Computed values

When BaCoSb2 (Cmcm) is calculated with r²SCAN+rVV10, the principal component of the electric field gradient at the barium site is -1.44 ×10²¹ V/m², the (V_xx − V_yy)/V_zz at the Ba site is 0.97, the magnitude of C_Q(Ba) is 8.23 MHz, the Ba NQR frequency ν_NQR (highest line) is 4.71 MHz, the principal component of the electric field gradient at the cobalt site is -2.80 ×10²¹ V/m² and the (V_xx − V_yy)/V_zz at the Co site is 0.39.

We ran r²SCAN+rVV10 on TbVO4(110) (I41/amd) covered by SrBiO3(011) (P21/c) and found that its work of interfacial separation is 1.05 J/m², its minimum distance across the interface d_min is 2.27 angstrom and its potential step due to the interface dipole is -2.12 eV.